| compound | space group | functional | plasma frequency [eV] | rms Fermi velocity [×10⁵ m/s] | resistivity times mean free path [×10⁻¹⁶ Ω m²] | lowest plasma frequency [eV] | highest plasma frequency [eV] | resistivity times mean free path along best axis [×10⁻¹⁶ Ω m²] |
|---|---|---|---|---|---|---|---|---|
| IrNb₅Ta₂ | I4/mmm | r2SCAN | 6.01 | 6.15 | 8.93 | 4.75 | 6.55 | 7.51 |
| Np₃PaRb₄Te₈ | R3̄m | r2SCAN+rVV10 | 0.64 | 1.70 | 218 | 0.54 | 0.69 | 191 |